Simulation summary

Crystal; Symmetry; Method; Result
HfSi₃C₂Ge₂; Pm, monoclinic; PET-OMat-S (machine-learned potential); "unit cell volume 121.9 Å³; number of formula units Z 1"
HgSO₄; Pmn2₁, orthorhombic; HSE06+D3; "cell volume V 151.6 Å³; number of atoms in the cell 12"
YGaO2; R3m; r2SCANh; "unit cell volume (hexagonal axes, Z = 3) 205.0 Å³; volume per atom 17.08 Å³"
Nb4WAl; C2/m; PET-OMat-S (machine-learned potential); "cell volume (12 atoms) 211.9 Å³; volume per atom 17.66 Å³"
ScAlN2; P-4m2; vdW-DF2; "volume of the unit cell 52.84 Å³; number of formula units Z 1"
cubic Laves phase LaRh₂; -; DFT-r2SCAN; "volume of the unit cell 447.6 Å³; number of formula units Z 8"
La₂Ni₈SiGe; Immm, orthorhombic; PET-OMat-S (machine-learned potential); cell volume (24 atoms) 349.9 Å³
SrNi3Zn6; R3m; DFT-r2SCAN; cell volume V (hexagonal axes, 30 atoms) 458.4 Å³
NdScBr3; C2/m; r2SCAN+rVV10; unit cell volume (20 atoms) 594.4 Å³
CdCuTeF; P4/nmm; PBEsol+D3(BJ); "unit cell volume 134.8 Å³; number of formula units Z 2"
Hf₅Au₃; P4/mmm, tetragonal; DFT-PBEsol; "unit cell volume 157.2 Å³; number of formula units Z 1; volume per atom 19.65 Å³"
CoBeB; Cmcm; DFT-r2SCAN; "unit cell volume 92.76 Å³; number of atoms in the cell 12"
GaAl3N4; P-43m; DFT-r2SCAN; volume of the unit cell (8 atoms) 85.26 Å³
FeNb₂O₇; P-1, triclinic; r2SCAN+U+rVV10; volume of the unit cell (Z = 8) 926.4 Å³
CuPt-ordered Ga₀.₅Al₀.₅As; R3m, rhombohedral; PET-OMAD-S (machine-learned potential); "volume of the unit cell (hexagonal axes) 280.2 Å³; number of atoms in the cell 12"
KRuO3; R-3m; SevenNet-l3i5 (machine-learned potential); cell volume (hexagonal axes, 30 atoms) 438.6 Å³
polar orthorhombic ZrO₂; -; SevenNet-l3i5 (machine-learned potential); "unit cell volume 141.7 Å³; number of formula units Z 4"
Ba₃FeN₃; P6₃/m, hexagonal; PET-OMat-S (machine-learned potential); "conventional cell volume 333.0 Å³; number of formula units Z 2; volume per atom 23.79 Å³"
NaLiCu2Te2; P-3m1; DFT-PBEsol; cell volume (6 atoms) 122.4 Å³
Mg₅InSn₆; Immm, orthorhombic; DFT-r2SCAN; cell volume V (24 atoms) 576.7 Å³
B2 PdAl; Pm-3m; rev-vdW-DF2; "unit cell volume 28.68 Å³; number of formula units Z 1"
Ba2ZrPdO6; Fm-3m; LC-ωPBE; "cell volume 535.3 Å³; number of atoms in the cell 40"
RbIBrCl; R3m, rhombohedral; WC; "conventional cell volume (hexagonal axes, Z = 3) 414.0 Å³; volume per atom 34.50 Å³"
W₄IrRh₃; Fmm2, orthorhombic; SG4; "unit-cell volume (32 atoms) 465.3 Å³; volume per atom 14.54 Å³"
Cd4Mg2STe5; P3m1; PET-OMat-S+D3(BJ) (machine-learned potential); "volume of the conventional unit cell 387.1 Å³; number of formula units Z 1"
Hg₃SnTe₂Cl₆; C2/m, monoclinic; r2SCAN+rVV10; "conventional cell volume 702.0 Å³; number of formula units Z 2"
Mg₃Zn₄Te₇; Cm, monoclinic; SevenNet-l3i5 (machine-learned potential); unit cell volume (28 atoms) 887.8 Å³
cementite (Fe3C); Pnma; HSEsol; unit-cell volume (16 atoms) 156.6 Å³
Cu3Au-type Pd₃Pb; -; optB88-vdW; unit cell volume (4 atoms) 69.44 Å³
HgSbSe₂; R-3m, rhombohedral; WC; volume of the conventional unit cell (hexagonal axes, 12 atoms) 303.1 Å³
Zr₄CN; Cmmm, orthorhombic; MS1; "unit cell volume (12 atoms) 199.4 Å³; volume per atom 16.62 Å³"
Hf2Ta2CN3; Pmmm; DFT-PBEsol; cell volume V (Z = 1) 88.64 Å³